Computed values

Q: What does DFT (r2SCAN) give for rhombohedral KCu4As2 (R-3m, #166)?
A: The unit cell volume (hexagonal axes, 21 atoms) is 373.6 Å³.

Task: estimate the HISS result for monoclinic Cs4Au2HCl (P2/m, #10).
Answer: conventional cell volume 352.9 Å³ and number of formula units Z 1

Q: What does r2SCAN+D3(BJ) give for rhombohedral Ga2TeSe (R3m, #160)?
A: The volume of the conventional unit cell (hexagonal axes, 12 atoms) is 329.2 Å³ and the volume per atom is 27.44 Å³.

Q: What does DFT (LDA) give for Nb8Au (I4/mmm)?
A: The volume of the conventional unit cell is 309.1 Å³ and the number of formula units Z is 2.

Q: What does DFT-PBEsol give for monoclinic TaTiNbW4Cr (Cm, #8)?
A: The conventional cell volume (16 atoms) is 248.7 Å³.

Task: estimate the r2SCAN+rVV10 result for KSn2F5 (I4/mmm).
Answer: cell volume V 263.0 Å³ and number of formula units Z 2

Q: What does hybrid DFT (HSE06) give for Sb6S2Te7 (C2/m)?
A: The unit-cell volume is 984.4 Å³ and the number of formula units Z is 2.

Task: estimate the DFT-PBE result for trigonal ZrCrN2 (P-3m1, #164) (remark: not the ground state).
Answer: unit-cell volume (4 atoms) 43.29 Å³

Q: What does DFT-PBEsol give for bcc W?
A: The unit cell volume (2 atoms) is 31.45 Å³.

Task: estimate the r2SCAN+D3 result for hexagonal Y(NH2)3 (P6_3, #173).
Answer: cell volume 636.0 Å³ and number of atoms in the cell 60

Q: What does PET-MAD-S 1.6 (machine-learned potential) give for zinc-blende AlP (F-43m)?
A: The volume of the conventional unit cell is 164.2 Å³ and the number of atoms in the cell is 8.

Task: estimate the LAK result for orthorhombic Ca2MgP2 (Ibam, #72).
Answer: cell volume (20 atoms) 472.2 Å³